Formula & Symmetry & Method & Formation energy [eV per atom] \\
\hline
SnTeSe3 & P63mc & r²SCAN+rVV10 & -0.2 \\
Rb2TiCl2Br4 & C2/m, monoclinic & PBEsol & -1.7 \\
Sr3Ca3SnS8 & R-3m, rhombohedral & r²SCAN+D3(BJ)-ATM & -2.1 \\
C18H10F2N2O4 & P-1, triclinic & r²SCAN+D3(BJ) & -0.3 \\
La4SbAs3 & Pm-3m, cubic & LDA & -1.4 \\
ScZn3 & P63/mmc, hexagonal & r2SCAN & -0.3 \\
Mg2O(OH)2 & P-3m1, trigonal & r²SCAN+rVV10 & -2.2 \\
ZnNiTiO(PO4)2 & Pnma, orthorhombic & r²SCAN+U & -2.4 \\